With r²SCAN, we obtain for CuSn2 (Fm-3m) a cell volume V (Z = 4) of 264.7 Å³.